First-principles data

LaAu (Pnma, No. 62) was studied in r2SCAN, where its imaginary part of the interband dielectric function at 0.5 eV equals 81, its imaginary part of the interband dielectric function at 0.75 eV equals 48, its imaginary part of the interband dielectric function at 1 eV equals 43, its imaginary part of the interband dielectric function at 1.25 eV equals 35, its imaginary part of the interband dielectric function at 1.5 eV equals 22 and its imaginary part of the interband dielectric function at 2 eV equals 13. Ag(O2)F (Cmcm) was studied in r²SCAN+rVV10, where its electron effective mass equals 6.00 m_0. Within r²SCAN+U+rVV10, MnSb$_{2}$F$_{12}$ (P$\bar{1}$, No. 2) is found to have a % change in a per 1% change in cell volume of 0.44, a percentage b-axis strain at 1% volumetric strain of 0.23 and a Δc/c (%) per 1% ΔV/V of 0.35. ZrSnI$_{6}$ (P$\bar{3}$1c, No. 163) was studied in HSE06, where its calculated E$_{g}$ (direct) equals 2.14 eV and its calculated band-gap energy (incl. SOC) equals 1.99 eV. Within r²SCAN+rVV10, amorphous Si86Mg14 oxynitride with 25% N (remark: a learned potential made the glass) is found to have a harmonic c$_{V}$ at 100 K of 0.235 J g⁻¹ K⁻¹, a harmonic c$_{V}$ at 150 K of 0.392 J g⁻¹ K⁻¹, a harmonic c$_{V}$ at 200 K of 0.527 J g⁻¹ K⁻¹, a harmonic c$_{V}$ at 250 K of 0.642 J g⁻¹ K⁻¹, a harmonic c$_{V}$ at 300 K of 0.738 J g⁻¹ K⁻¹ and a harmonic c$_{V}$ at 400 K of 0.882 J g⁻¹ K⁻¹. Within r2SCAN, Cd4Zn3S6Se (R3m) (at 4 GPa) is found to have a wavenumber of the lowest-lying optical phonon at the Brillouin zone centre (negative if imaginary) of 20.65 cm⁻¹. Within r²SCAN+rVV10, GeSe$_{2}$F$_{5}$ (C2/m, No. 12) is found to have a L* of 41, a CIELAB a* (+ red, − green) of 0.00, a colour coordinate b* of -4 and a C* value in CIELAB color space of 4. Ba$_{2}$Pd$_{3}$PtIn$_{4}$ (P$\bar{4}$m2, No. 115) was studied in r2SCAN, where its principal EFG component V$_{zz}$ at the Ba site equals 1.58 ×10²¹ V/m², its magnitude of the Ba quadrupole coupling constant equals 9.02 MHz and its highest nuclear quadrupole resonance frequency of barium equals 4.52 MHz. CsCr(SeO$_{4}$)$_{2}$ (P$\bar{3}$, No. 147) was studied in r2SCAN, where its formation energy from the elements equals -1.32 eV/atom. Within PBEsol, TiRuFeAl (F$\bar{4}$3m, No. 216) is found to have a formation energy from the elements of -0.60 eV/atom. the Y$_{3}$Ni$_{2}$Si$_{2}$ (100) surface (Pbcm, No. 57) was studied in r2SCAN, where its surface energy γ equals 1.35 J m⁻². Within HSE06, Mg2HfSn2Se8 (P212121) is found to have a calculated bandgap energy of 1.47 eV. LuScS$_{2}$Br$_{2}$ (Pmm2, No. 25) was studied in r²SCAN+rVV10, where its formation energy from the elements equals -2.16 eV/atom. Within r2SCAN, Cs2LiAsO4 (Cmc21) is found to have an ε(0) of 7.8. the CsK$_{2}$P (10$\bar{1}$0) surface (P6$_{3}$mc, No. 186) was studied in r²SCAN+rVV10, where its surface energy γ equals 0.24 J m⁻². Within r2SCAN, TiMnCo$_{2}$Ir$_{2}$Ga$_{2}$ (P$\bar{4}$m2, No. 115) is found to have an interband ε$_{2}$ averaged over 800–2500 nm of 18. Rh$_{2}$Au$_{3}$Zn$_{4}$ (P$\bar{3}$m1, No. 164) was studied in r2SCAN, where its Drude plasma frequency equals 5.70 eV, its Fermi velocity v$_{F}$ (rms) equals 8.83 ×10⁵ m/s, its ρ$_{0}$ × λ equals 14.2 ×10⁻¹⁶ Ω m², its minimum unscreened plasma frequency equals 4.08 eV, its plasma frequency along the direction where it is highest equals 6.36 eV and its ρλ product along the best axis equals 11.8 ×10⁻¹⁶ Ω m². In$_{2}$HfTeO$_{8}$ (Cmmm, No. 65) was studied in r2SCAN, where its average partial charge on indium by Bader partitioning equals 2.04 e, its average partial charge on hafnium by Bader partitioning equals 2.77 e, its average partial charge on tellurium by Bader partitioning equals 3.46 e and its average partial charge on oxygen by Bader partitioning equals -1.29 e. Ga4SnS7 (Pc) (at 300 K) was studied in r2SCAN, where its lattice heat conductivity equals 1.1 W m⁻¹ K⁻¹, its isotopically pure lattice thermal conductivity equals 1.1 W m⁻¹ K⁻¹, its lattice thermal conductivity at a grain size of 100 nm equals 0.79 W m⁻¹ K⁻¹, its lattice contribution to the thermal diffusivity equals 0.69 mm²/s, its C$_{V}$/V equals 1.58 MJ/(m³ K) and its anharmonic phonon line width in % of frequency (heat-capacity-weighted average) equals 3.2. Within PBEsol, PdCu$_{2}$Sn$_{4}$ (R$\bar{3}$m, No. 166) (remark: without LO-TO splitting) is found to have a highest Γ-point phonon frequency of 197 cm⁻¹. Within r2SCAN, Cs$_{2}$Sb$_{2}$STe$_{2}$Se (P1, No. 1) is found to have a V/N of 43.4 A^3/atom. KMgAlCl6 (P-31c) was studied in r²SCAN+rVV10, where its energy offset between the first and second valence bands equals 0.00 eV. N on the O site (NO) in Sr$_{4}$SbAsO (I4mm, No. 107) was studied in r²SCAN+rVV10 with HSE06 band edges (remark: further charges may be stable), where its ZPL (e⁻ capture at q = 0) equals 1.43 eV, its lattice reorganization energy λ (e⁻ capture, initial q = 0) equals 0.29 eV, its average phonon energy for electron capture in charge state 0 equals 23 meV, its lower bound on the Huang–Rhys factor S for electron capture in charge state 0 equals 12.9, its classical barrier for nonradiative electron capture in the 0 charge state equals 1.12 eV and its PL peak position for radiative electron capture by the 0 charge state equals 1.14 eV. Ni14RhPt (Amm2) was studied in r2SCAN, where its magnetic moment at the Rh site equals 0.67 μB and its magnetic moment at the Pt site equals 0.32 μB. Within r2SCAN, K$_{3}$PbRh$_{3}$O$_{8}$ (R$\bar{3}$m, No. 166) is found to have an energy offset between the first and second valence bands of 0.11 eV. Tl$_{3}$Mn$_{2}$VF$_{9}$ (P$\bar{3}$m1, No. 164) was studied in r²SCAN+U, where its principal EFG component V$_{zz}$ at the Mn site equals -0.037 ×10²¹ V/m², its EFG asymmetry parameter η at the Mn site equals 0.00, its magnitude of the Mn quadrupole coupling constant equals 0.295 MHz, its highest nuclear quadrupole resonance frequency of manganese equals 0.088 MHz, its principal EFG component V$_{zz}$ at the V site equals 0.034 ×10²¹ V/m² and its EFG asymmetry parameter η at the V site equals 0.00. Within HSE06, Be$_{2}$CoBr$_{6}$ (C2/c, No. 15) is found to have a calculated bandgap energy of 3.96 eV. the DyNiBi (100) surface (F$\bar{4}$3m, No. 216) (DyBi termination above Ni, from the bulk band edges) was studied in HSE06 (remark: 4f levels left out), where its surface electron affinity equals 3.08 eV. Within HSE06 with spin–orbit coupling, holes in Ba3V2Se8 (R-3m) is found to have a maximum S²σ/τ at 300 K for abs(S) ≥ 100 μV/K of 6.2 ×10¹⁰ W/(m K² s) and a maximum S²σ/τ at 600 K for abs(S) ≥ 100 μV/K of 13 ×10¹⁰ W/(m K² s). Within LDA, RaBe$_{2}$AsP (Cmcm, No. 63) (remark: doubtful: the gap is so narrow that the bands may be inverted) is found to have an orientationally averaged effective hole mass (harmonic average) of 0.177 m_0. Sc2NiSn (P21/m) was studied in r2SCAN, where its formation energy from the elements equals -0.59 eV/atom. Within PET-OMat-S+D3(BJ) (machine-learned potential), In$_{2}$Al$_{2}$PAs$_{3}$ (R3m, No. 160) is found to have a V/N of 24.8 A^3/atom.